DFT results

According to r2SCAN meta-GGA, Er2Pd2In [P4/mbm] has a bulk modulus of 98 GPa.
According to r2SCAN+rVV10, zuktamrurite (FeP2) has a bulk modulus of 193 GPa.
According to r2SCAN meta-GGA, DyCoC [P42/mmc, tetragonal] has a shear modulus of 67.8 GPa, a Young's modulus of 175 GPa, a Poisson ratio of 0.29, a density of 8.53 g/cm³, a hydrostatic bulk modulus of 137 GPa and a universal anisotropy index of 1.4.
According to r2SCAN meta-GGA, MgCdS2 [I-42d] has a calculated least direct gap of 2.71 eV.
According to r2SCAN meta-GGA, cubic perovskite YRh3B has a mean phonon frequency (Y) of 153 cm-1, a mean phonon frequency (Rh) of 153 cm-1 and a mean phonon frequency (B) of 553 cm-1.
At the r2SCAN meta-GGA level, MnNiRhPt [Pmmm, orthorhombic] shows a bulk modulus of 201 GPa.
According to r2SCAN+rVV10+SOC, Hf2CuAg [Cmm2, orthorhombic] (remark: doubtful: it includes the strain energy of another functional's geometry) has an energy of mixing from HfCu and HfAg in the P4/nmm structure of 17.78 meV/atom.
At the HSE06 hybrid DFT level, Ti2Mn2Ir2GaAl [P-4m2, tetragonal] (on the lattice of Ti2Mn2Co2GaAl) shows a largest spin moment on one atom of 1.235 μB.
At the r2SCAN meta-GGA level, Ba3Pt3In [C2/m, monoclinic] shows a volume of 28.9 Å³/atom.
According to r2SCAN meta-GGA, Sr2Ir4InGe3 [P-4m2, tetragonal] has an absorption of a small sphere in water (400 to 700 nm) of 20 μm²/μm³ and an absorption of a small sphere in water (700 to 1350 nm) of 5.3 μm²/μm³.
At the HSE06 hybrid DFT level, (NH4)2VOF4·H2O [P21/c] shows a sizes of the largest moments within atomic spheres (V) of 0.73 μB and a sizes of the largest moments within atomic spheres (O) of 0.11 μB.
According to OFR2, Ti2TaC2N [P-3m1, trigonal] has a density of states within about 0.4 eV of the Fermi level of 0.353 states/eV per atom.
According to r2SCAN meta-GGA, Mn7Ge [Fm-3m, cubic] has a bulk modulus of 41 GPa.
According to r2SCAN meta-GGA, K5RbOTe2 [I4mm, tetragonal] has a mean electron mass of 0.33 m_e.
According to r2SCAN+D3(BJ), Te2Se [P63mc, hexagonal] (+3% uniaxial strain along [1-100]) has a lowest optical phonon at the zone centre (negative if imaginary) of 19.74 cm⁻¹.
According to r2SCAN meta-GGA, As substituting for Bi in La3CoBi [I4/mcm] (1 in 6) (remark: doubtful: the result may have an error that comes from the set-up or the analysis) has a mean distance from the doped site to its 12 nearest neighbours of 3.695 Å.
At the r2SCAN+rVV10 level, LaSb3 [C2/m, monoclinic] shows a states at the Fermi level of 0.36 per eV per atom.
At the r2SCAN+rVV10 level, C26H34Br2N2 [P-1, triclinic] shows an energy above hull of 160 meV/atom, a cohesive energy of 4.65 eV/atom and a density of 1.55 g/cm³.
At the r2SCAN+rVV10 level, RbIn2UBr8 [P2/m, monoclinic] shows a calculated band gap with spin-orbit coupling of 0.00 eV.
According to r2SCAN+SOC, Mn2PtAl [I-4m2, tetragonal] has a magnetic anisotropy constant of 2.95 MJ/m³ and a magnetic anisotropy energy of 0.53 meV per magnetic atom.
According to MACE-MPA-0 (machine-learned potential), GeSb2Se2Te2 [R-3m, rhombohedral] (at 1 GPa) has a volume of 26.7 Å³/atom.
At the r2SCAN+rVV10 level, CsCuInCl6 [C2] shows a net moment of 0.11 μB/atom.
According to r2SCAN meta-GGA, Ba2Zn(BO3)2 [C2/m] has an energy above hull of 19 meV/atom, a cohesive energy of 5.90 eV/atom and a density of 5.47 g/cm³.
According to TPSSh, Na2InGaSe4 [I-42m, tetragonal] has a calculated smallest direct gap of 1.797 eV.
At the r2SCAN meta-GGA level, Ti2GaN [P63/mmc] shows a rms displacement along one axis at 298 K (Ti) of 0.056 Å, a rms displacement along one axis at 298 K (Ga) of 0.083 Å and a rms displacement along one axis at 298 K (N) of 0.060 Å.
At the HSE06+SOC level, hole-type charge carriers in MgZn3O4 [Pmn21, orthorhombic] shows a Seebeck coefficient at 600 K (doping 1e+18 per cm³) of 782 μV/K, a Seebeck coefficient at 600 K (doping 1e+19 per cm³) of 584 μV/K, a Seebeck coefficient at 600 K (doping 1e+20 per cm³) of 387 μV/K and a Seebeck coefficient at 600 K (doping 1e+21 per cm³) of 198 μV/K.
According to r2SCAN+rVV10, Ba5Al4Bi5 [P4nc, tetragonal] has a nearest neighbours (Al–Al) of 2.64 Å, a nearest neighbours (Al–Bi) of 2.70 Å and a nearest neighbours (Ba–Bi) of 3.51 Å.
At the r2SCAN+SOC level, Sc4AsTe3(100) surface [I4/mmm, tetragonal] (14.2 Å film) shows a density of states within about 0.2 eV of the Fermi level of 0.630 states/eV per atom.
At the r2SCAN, against HSE06's band edges level, interstitial Al in La3Ga5O12 [Ia-3d] shows a defect's deepest level, from the nearer band edge of 1.11 eV.
At the DFT (PBEsol) level, HgZnTe2 [P3m1, trigonal] shows an elastic constant C44 of 14.78 GPa, a Poisson's ratio (Hill average) of 0.329, a longitudinal speed of sound in a polycrystal of 3.117 km/s, a transverse speed of sound in a polycrystal of 1.573 km/s and an elastic Debye temperature of 166.8 K.
According to DFT (PBEsol), TaIr2Ga [I4/mmm, tetragonal] has a lowest optical phonon at the zone centre (negative if imaginary) of 110.8 cm⁻¹.
At the HSE06 hybrid DFT level, SrAl2TeO6 [C2/c, monoclinic] shows a calculated least direct gap of 4.76 eV, a calculated band gap with spin-orbit coupling of 4.68 eV and a calculated least direct gap with spin-orbit coupling of 4.73 eV.